{"compound": "tetragonal NbSbO", "space_group": "P4/nmm, tetragonal", "method": "DFT (r2SCAN)", "unit cell volume (6 atoms) [Å³]": 114.2}
{"compound": "trigonal ordered Na0.5Li0.5BeBi", "space_group": "P-3m1, trigonal", "method": "DFT (r2SCAN)", "cell volume V (6 atoms) [Å³]": 127.2, "volume per atom [Å³]": 21.20}
{"compound": "tetragonal BaCa2Mg", "space_group": "P4mm, tetragonal", "method": "OFR2", "cell volume V [Å³]": 162.7, "number of atoms in the cell": 4}
{"compound": "monoclinic Co2Ga2Se2S3", "space_group": "C2, monoclinic", "method": "DFT (r2SCAN)", "unit-cell volume (Z = 2) [Å³]": 383.2}
{"compound": "rhombohedral RuRh", "space_group": "R-3m, rhombohedral", "method": "DFT (PBEsol)", "volume of the unit cell (hexagonal axes, Z = 3) [Å³]": 80.43}
{"compound": "L10 iron platinum", "space_group": "P4/mmm, tetragonal", "method": "SCAN", "unit cell volume (2 atoms) [Å³]": 26.92}
{"compound": "tetragonal CsSrH2F", "space_group": "P4/mmm, tetragonal", "method": "hybrid DFT (HSE06)", "unit cell volume [Å³]": 113.5, "number of formula units Z": 1, "volume per atom [Å³]": 22.71}
{"compound": "tetragonal Pt2ZrSe4", "space_group": "I41/a, tetragonal", "method": "r2SCAN+rVV10", "volume of the conventional unit cell (Z = 4) [Å³]": 577.6, "volume per atom [Å³]": 20.63}
{"compound": "cubic MnPd", "space_group": "Pm-3m, cubic", "method": "DFT (PBEsol)", "remark": "not the ground state", "conventional cell volume (2 atoms) [Å³]": 28.96}
{"compound": "HfTi2O5", "space_group": "Cmcm", "method": "hybrid DFT (HSE06)", "cell volume V (32 atoms) [Å³]": 405.1}
{"compound": "orthorhombic ErRu2IrB2", "space_group": "Cmmm, orthorhombic", "method": "DFT (r2SCAN)", "unit cell volume (Z = 2) [Å³]": 156.0}
{"compound": "monoclinic ZnN2O2F4", "space_group": "P21/c, monoclinic", "method": "r2SCAN+rVV10", "unit cell volume [Å³]": 209.9, "number of formula units Z": 2}